Computed values

Calculations on La3Au4Ga4 (space group Immm, No. 71) with r²SCAN yield a real dielectric function ε_1(633 nm) of -3.6 and an imaginary dielectric function ε_2(633 nm) of 13.
Calculations on 1T-IrTe2 with r²SCAN+rVV10 yield a real dielectric function ε_1(633 nm) of 3.2 and an imaginary dielectric function ε_2(633 nm) of 13.
With r²SCAN, we obtain for Ni2AuZn4 (space group I4/mmm, No. 139) a real dielectric function ε_1(633 nm) of -8.8 and an imaginary dielectric function ε_2(633 nm) of 15.
Calculations on Sr6Sb2ON (space group Fm-3m, No. 225) with r²SCAN+rVV10 yield a real dielectric function ε_1(633 nm) of 4.6 and an imaginary dielectric function ε_2(633 nm) of 0.46.
With r²SCAN, we obtain for BaSr2In9 (space group R-3m, No. 166) a real dielectric function ε_1(633 nm) of -16 and an imaginary dielectric function ε_2(633 nm) of 20.
With r²SCAN, we obtain for TiVRuSn (space group F-43m, No. 216) a real dielectric function ε_1(633 nm) of 32 and an imaginary dielectric function ε_2(633 nm) of 23.
Calculations on NiPdCu2 (space group P4/mmm, No. 123) with r²SCAN yield a real dielectric function ε_1(633 nm) of -12 and an imaginary dielectric function ε_2(633 nm) of 19.
Calculations on Zr4Re2N (space group Fd-3m, No. 227) with r²SCAN yield a real dielectric function ε_1(633 nm) of -0.98 and an imaginary dielectric function ε_2(633 nm) of 29.
Calculations on Ca2Ag3ZnSn4 (space group P-4m2, No. 115) with r²SCAN yield a real dielectric function ε_1(633 nm) of 1.8 and an imaginary dielectric function ε_2(633 nm) of 17.
Calculations on Au2InBi (space group Pm, No. 6) with r²SCAN yield a real dielectric function ε_1(633 nm) of -25 and an imaginary dielectric function ε_2(633 nm) of 24.
Calculations on Pt2CuB2 (space group I4/mmm, No. 139) with r²SCAN yield a real dielectric function ε_1(633 nm) of 12 and an imaginary dielectric function ε_2(633 nm) of 18.
With r²SCAN+rVV10, we obtain for Y5BiSe5 (space group C2/m, No. 12) a real dielectric function ε_1(633 nm) of 4.8 and an imaginary dielectric function ε_2(633 nm) of 1.0.
With r²SCAN, we obtain for TiCoRhSi (space group F-43m, No. 216) a real dielectric function ε_1(633 nm) of 23 and an imaginary dielectric function ε_2(633 nm) of 14.
Calculations on Fe2Si (space group P4/mmm, No. 123) with r²SCAN yield a real dielectric function ε_1(633 nm) of 4.0 and an imaginary dielectric function ε_2(633 nm) of 23.
With r²SCAN, we obtain for MnCu4 (space group I4/m, No. 87) a real dielectric function ε_1(633 nm) of -3.2 and an imaginary dielectric function ε_2(633 nm) of 16.
With r²SCAN, we obtain for Pd6AlSn (space group P4/mmm, No. 123) a real dielectric function ε_1(633 nm) of -3.9 and an imaginary dielectric function ε_2(633 nm) of 34.
With r²SCAN, we obtain for RhSn4 (space group I41/acd, No. 142) a real dielectric function ε_1(633 nm) of -1.7 and an imaginary dielectric function ε_2(633 nm) of 32.
Calculations on BaPdIn2Sn (space group I4mm, No. 107) with r²SCAN yield a real dielectric function ε_1(633 nm) of -2.4 and an imaginary dielectric function ε_2(633 nm) of 22.
Calculations on YPdGe2 (space group R-3m, No. 166) with r²SCAN yield a real dielectric function ε_1(633 nm) of 4.0 and an imaginary dielectric function ε_2(633 nm) of 19.
With r²SCAN, we obtain for Zr2Ru5InB2 (space group P4/mbm, No. 127) a real dielectric function ε_1(633 nm) of 11 and an imaginary dielectric function ε_2(633 nm) of 21.
With r²SCAN, we obtain for TiV2AuN (space group P4/mmm, No. 123) a real dielectric function ε_1(633 nm) of 7.1 and an imaginary dielectric function ε_2(633 nm) of 25.
With r²SCAN, we obtain for HfNbSn (space group I4mm, No. 107) a real dielectric function ε_1(633 nm) of 6.8 and an imaginary dielectric function ε_2(633 nm) of 24.
With r²SCAN, we obtain for Ba2Pd6AlB (space group R-3m) a real dielectric function ε_1(633 nm) of 2.7 and an imaginary dielectric function ε_2(633 nm) of 19.
With r²SCAN, we obtain for Zr4AsP2 (space group Cmcm, No. 63) a real dielectric function ε_1(633 nm) of -0.87 and an imaginary dielectric function ε_2(633 nm) of 17.
With r²SCAN, we obtain for Cu3Au12In (space group P4/mmm, No. 123) a real dielectric function ε_1(633 nm) of -11 and an imaginary dielectric function ε_2(633 nm) of 4.5.
Calculations on Na2SrAg2As2 (space group R-3m, No. 166) with r²SCAN yield a real dielectric function ε_1(633 nm) of 14 and an imaginary dielectric function ε_2(633 nm) of 5.4.
With r²SCAN, we obtain for Hf5Zr3 (space group Pmm2) a real dielectric function ε_1(633 nm) of 2.1 and an imaginary dielectric function ε_2(633 nm) of 31.
With r²SCAN, we obtain for BaMg2AgGe (space group I4mm, No. 107) a real dielectric function ε_1(633 nm) of 5.4 and an imaginary dielectric function ε_2(633 nm) of 22.
Calculations on ordered TiFeCoIn0.5Al0.5 (space group P-4m2, No. 115) with r²SCAN yield a real dielectric function ε_1(633 nm) of 11 and an imaginary dielectric function ε_2(633 nm) of 17.
Calculations on Li2PtP (space group R3m) with r²SCAN yield a real dielectric function ε_1(633 nm) of -4.7 and an imaginary dielectric function ε_2(633 nm) of 6.0.
Calculations on ScMg2Ag2 (space group Cmmm, No. 65) with r²SCAN yield a real dielectric function ε_1(633 nm) of -4.7 and an imaginary dielectric function ε_2(633 nm) of 15.
Calculations on SrAg3In (space group Imma, No. 74) with r²SCAN yield a real dielectric function ε_1(633 nm) of -15 and an imaginary dielectric function ε_2(633 nm) of 9.2.